Calculated properties

[r2SCAN] Sm2UN4 (No. 55): unit cell volume = 209.2 Å³, number of atoms in the cell = 14, volume per atom = 14.94 Å³
[r2SCAN] ZnBe3WN4 (No. 160): unit-cell volume (hexagonal axes) = 228.1 Å³, number of formula units Z = 3, volume per atom = 8.450 Å³
[r2SCAN] LaRuAsO (P4/nmm): unit cell volume = 145.6 Å³, number of formula units Z = 2
[EAM (force field)] FeNiPt (No. 63): unit cell volume = 141.2 Å³, number of formula units Z = 4
[LDA] RhPtIrAl3 (No. 99): cell volume V (6 atoms) = 80.13 Å³
[r2SCAN] Ti5Ru7Sb3 (R3m): volume of the unit cell (hexagonal axes, Z = 3) = 711.0 Å³
[r²SCAN+D3(BJ)] TiTaSnSe6 (No. 156): cell volume V = 210.6 Å³, number of formula units Z = 1, volume per atom = 23.40 Å³
[PBEsol] Cd6Cu (No. 148) (remark: doubtful: it relaxed to a cell whose proportions differ from the given one's by over 8%): volume of the unit cell (hexagonal axes) = 406.2 Å³, number of formula units Z = 3, volume per atom = 19.34 Å³
[PBEsol] Mg3Y3PdCu2 (No. 189): unit cell volume (Z = 1) = 187.9 Å³
[r2SCAN] Zn3N2 (No. 166): unit-cell volume (hexagonal axes) = 582.3 Å³, number of atoms in the cell = 45
[PET-MAD-S 1.6+D3(BJ) (machine-learned potential)] Fr3KBrCl3 (No. 38): unit cell volume (16 atoms) = 673.8 Å³, volume per atom = 42.11 Å³
[r2SCAN] Ni3GaSb (P-6m2): volume of the unit cell = 69.25 Å³, number of formula units Z = 1, volume per atom = 13.85 Å³
[PBE] Rb3U3Se2S4 (No. 12): unit cell volume = 698.9 Å³, number of atoms in the cell = 24
[SevenNet-0 (machine-learned potential)] InGa2AlP2As2 (Fmm2): cell volume = 748.0 Å³, number of formula units Z = 4
[PBE] LiZn3SbO6 (R-3c): volume of the conventional unit cell (hexagonal axes) = 815.0 Å³, number of formula units Z = 6, volume per atom = 12.35 Å³
[r²SCANh] NbNSe (No. 198): volume of the conventional unit cell (Z = 4) = 182.0 Å³
[rev-vdW-DF2] Bi4Se7S (No. 8): conventional cell volume = 654.9 Å³, number of formula units Z = 2
[Stillinger-Weber (force field)] ordered CdTe0.25Se0.75 (No. 215): unit cell volume = 233.5 Å³, number of atoms in the cell = 8, volume per atom = 29.18 Å³
[r2SCAN] La2Ni2Ag (No. 127): unit-cell volume (Z = 2) = 216.9 Å³
[MACE-MPA-0 (machine-learned potential)] nisbite (NiSb2): volume of the unit cell = 129.7 Å³, number of atoms in the cell = 6, volume per atom = 21.61 Å³
[r2SCAN] InGa5NPAs4 (Pmm2): unit cell volume (12 atoms) = 250.8 Å³
[r2SCAN] KAgCuSe2 (I-4m2): unit cell volume (10 atoms) = 234.6 Å³
[vdW-DF-C09] B2 MgAg: volume of the unit cell (Z = 1) = 35.64 Å³
[r2SCAN] Pt6AuSn (No. 225): unit-cell volume (Z = 4) = 513.9 Å³
[r2SCAN] inverse spinel NiFe2O4 (No. 74): volume of the unit cell (28 atoms) = 286.2 Å³
[r²SCAN+rVV10] LiAgSiS3 (No. 9): cell volume (24 atoms) = 481.7 Å³
[GFN1-xTB (tight binding)] In5AlN6 (No. 157): cell volume (Z = 1) = 197.7 Å³, volume per atom = 16.48 Å³
[HISS] L12 NbRu3: volume of the conventional unit cell = 56.44 Å³, number of atoms in the cell = 4
[PET-MAD-S 1.6 (machine-learned potential)] LuB6 (No. 221): unit cell volume (Z = 1) = 66.78 Å³, volume per atom = 9.540 Å³
[PBEsol] Ca3WO6 (No. 14): unit cell volume (Z = 2) = 253.6 Å³, volume per atom = 12.68 Å³
[r²SCAN+rVV10] Rb2(N3)I (No. 127): cell volume V (12 atoms) = 306.4 Å³, volume per atom = 25.53 Å³
[r2SCAN] BaAg3Si (No. 129): unit-cell volume (10 atoms) = 231.6 Å³, volume per atom = 23.16 Å³